First-principles data

| crystal | symmetry | functional | C44 [GPa] | C55 [GPa] | C66 [GPa] |
|---|---|---|---|---|---|
| orthorhombic AgGaTeSe | I2$_1$2$_1$2$_1$, no. 24 | r2SCAN+rVV10 | 19.9 | 16.9 | 24.8 |